First-principles data

| crystal | symmetry | case | method | E$_{vac}$ − E$_{CBM}$ [eV] |
|---|---|---|---|---|
| strontium metatantalate | P$\bar{3}$1m, #162 | (11$\bar{2}$0)-oriented surface, 10.6-Å-thick slab | LDA | 3.72 |